Simulation summary

orthorhombic La3HgO (space group Imma, no. 74) was studied in r2SCAN+rVV10, where its bulk modulus B equals 72 GPa. monoclinic Li3MnSiO4(CO3) (space group P21/m, no. 11) was studied in r2SCAN+U, where its n-type DOS effective mass equals 9.5 m₀, its effective density of states for electrons at T = 300 K equals 7.4e+20 per cm³, its CB1–CB2 separation within the CBM spin channel equals 0.00 eV, its hole eff. mass equals 20 m₀, its hole density-of-states effective mass equals 15 m₀ and its NV (300 K) equals 1.4e+21 per cm³.